Simulation summary

Formula	Symmetry	Method	Result
Zr₂RuRh	P4/mmm	r2SCAN meta-GGA	unit cell volume 69.88 Å³; number of atoms in the cell 4
rhombohedral bismuth	R-3m	rev-vdW-DF2	unit cell volume (hexagonal axes, 6 atoms) 215.2 Å³; volume per atom 35.86 Å³
Al6WO12	R-3	r2SCAN meta-GGA	cell volume V (hexagonal axes) 515.8 Å³; number of formula units Z 3
RbIr4GaAl2Ge	I4mm	r²SCAN+rVV10	unit cell volume (18 atoms) 313.4 Å³; volume per atom 17.41 Å³
CS₂ (carbon disulphide)	Cmce	r²SCAN+D3(BJ)	cell volume V 308.9 Å³; number of formula units Z 4
Pt₄AlGe₃	Pm	PET-OMAD-S (machine-learned potential)	cell volume V 127.5 Å³; number of atoms in the cell 8; volume per atom 15.94 Å³
Li2AgAuI4	I-42m	r²SCAN+rVV10	volume of the unit cell 523.5 Å³; number of formula units Z 2; volume per atom 32.72 Å³
RhCo₃	Imm2	DFT-LDA	unit cell volume (8 atoms) 87.85 Å³
Ba2Mg2Al	C2/m	r2SCAN meta-GGA	volume of the conventional unit cell 355.8 Å³; number of atoms in the cell 10
Nb2TiSnS8	P-1	HSE06+D3(BJ)	cell volume V (12 atoms) 232.2 Å³; volume per atom 19.35 Å³
Ir₇Pd₂	P-31m	PET-OMat-S (machine-learned potential)	unit cell volume 131.9 Å³; number of formula units Z 1
Ag₂P₂O₇	C2/m	N12	cell volume 281.2 Å³; number of atoms in the cell 22
Sc₂MgTl	Fm-3m	PET-OMat-S (machine-learned potential)	volume of the conventional unit cell (Z = 4) 365.8 Å³
SnO₂ (stannic oxide)	Cmmm	HSE06 hybrid DFT	unit cell volume 312.5 Å³; number of atoms in the cell 24
Zr₂Nb₂CN	P2/m	SG4	unit cell volume (6 atoms) 88.77 Å³
Ge₃SiO₈	Pmm2	MACE-MPA-0 (machine-learned potential)	unit cell volume 222.8 Å³; number of formula units Z 2